First-principles data

- hexagonal SiC (silicon carbide) in P6₃/mmc: revPBE (remark: doubtful: it includes the strain energy of another functional's geometry) energy difference ΔE with respect to the wurtzite phase 797.9 meV per atom